Calculated properties

Na2MnSe2 in Ibam | r2SCAN+rVV10 | D_calc: 3.65 g/cm³ | energy of cohesion: 3.40 eV atom⁻¹